Computed values

formula & space group & case & method & result \\
\hline
DyLiS$_2$ & R-3m & p-type carriers & HSE & Seebeck coefficient (1e+18 cm⁻³ doping, 900 K) 708 uV/K; Seebeck coefficient (1e+19 cm⁻³ doping, 900 K) 510 uV/K; Seebeck coefficient (1e+20 cm⁻³ doping, 900 K) 315 uV/K; Seebeck coefficient (1e+21 cm⁻³ doping, 900 K) 150 uV/K \\
LaLiMg$_{11}$ & C2/m & - & r²SCAN & reflectivity at 450 nm 73 %; reflectivity at 550 nm 72 %; reflectivity at 633 nm 78 %; reflectivity at 650 nm 78 % \\